Computed values

Within HSE06 hybrid DFT, cubic Ra₂ZnSeO₆ (Fm3̄m, No. 225) (in the Ra₂ZnTeO₆ lattice) (remark: without LO-TO splitting) is found to have a highest-frequency Γ mode without LO–TO splitting of 610 1/cm. Within SG4, delta-AuSn (P6₃/mmc, No. 194) (remark: without LO-TO splitting) is found to have a highest-frequency Γ mode without LO–TO splitting of 166 1/cm.